First-principles data

| formula | space group | theory | result |
|---|---|---|---|
| W₆Re₂PtC₇ | P6̄m2, #187 | r2SCAN | volume of the unit cell (16 atoms) 175.2 Å³; volume per atom 10.95 Å³ |
| V₅Se₂ | I4/mmm, #139 | r2SCAN+rVV10 | cell volume V (Z = 2) 219.1 Å³; volume per atom 15.65 Å³ |
| PtAg₃ | C2/m, #12 | r2SCAN | unit cell volume (Z = 2) 133.0 Å³; volume per atom 16.62 Å³ |
| Rh2NiInB | P4/mmm | TM | unit cell volume (5 atoms) 65.18 Å³ |
| Y₃NiZn₂Al₃ | P6̄2m, #189 | MACE-MPA-0 (machine-learned potential) | unit cell volume (9 atoms) 178.8 Å³; volume per atom 19.86 Å³ |
| CuAlBPN4 | I-4 | r2SCAN | volume of the conventional unit cell 137.1 Å³; number of atoms in the cell 16 |
| NaLiY₃Te₂Se₃ | R3m, #160 | r2SCAN+rVV10 | volume of the conventional unit cell (hexagonal axes) 779.4 Å³; number of formula units Z 3 |
| LuSi₂TaO₈ | I4̄m2, #119 | SG4 | volume of the unit cell 259.9 Å³; number of atoms in the cell 24 |
| rhombohedral Ba₂BiTaO₆ | - | r2SCAN+rVV10 | unit-cell volume (hexagonal axes) 468.6 Å³; number of atoms in the cell 30 |
| KSb2Cl7 | Ima2 | r2SCAN+rVV10 | unit cell volume 1244 Å³; number of atoms in the cell 40 |
| In₂GaN₃ | Immm, #71 | PBEsol | cell volume (12 atoms) 138.9 Å³ |
| NbPd15B8 | Cm | r2SCAN | unit cell volume 616.8 Å³; number of formula units Z 2 |
| GaAl₇P₂As₆ | Pm, #6 | GFN1-xTB (tight binding) | unit cell volume (16 atoms) 348.0 Å³ |
| MgZn3S2Se2 | Fmm2 | PBE+D3(BJ) | cell volume V 703.4 Å³; number of formula units Z 4; volume per atom 21.98 Å³ |
| AuTl | Fm3̄m, #225 | r2SCAN+rVV10 | volume of the conventional unit cell 194.4 Å³; number of atoms in the cell 8 |
| CoCuAl | F4̄3m, #216 | PET-OMat-S (machine-learned potential) | volume of the unit cell (Z = 4) 168.8 Å³; volume per atom 14.07 Å³ |
| RbTaB₂O₆ | Pmn2₁, #31 | PBE | cell volume V (20 atoms) 292.0 Å³ |
| Ca3PtO4 | I4/mmm | LDA | conventional cell volume (16 atoms) 205.6 Å³ |
| ScGaAlN3 | Imm2 | PBEsol | volume of the unit cell 116.6 Å³; number of atoms in the cell 12 |
| PbCdTe2 | P-4m2 | PET-MAD-S 1.6 (machine-learned potential) | volume of the conventional unit cell (Z = 1) 164.4 Å³ |
| Tl₃AgF₆ | C2/m, #12 | r2SCAN | unit cell volume 356.4 Å³; number of atoms in the cell 20; volume per atom 17.82 Å³ |
| YLu₅Al₂N₂ | I4/mmm, #139 | r2SCAN | volume of the conventional unit cell 401.3 Å³; number of formula units Z 2 |
| Sn₄Si₃Ge₅ | Cm, #8 | PBEsol | unit cell volume (24 atoms) 617.3 Å³; volume per atom 25.72 Å³ |
| CaInO₂I | C2/m, #12 | LDA | volume of the unit cell 394.3 Å³; number of formula units Z 4 |